DFT results

the potassium sodium chromium fluoride K2NaCrF6 [P4/mmm] was studied in r²SCAN+U, where its volume of the conventional unit cell (Z = 1) equals 142.2 Å³.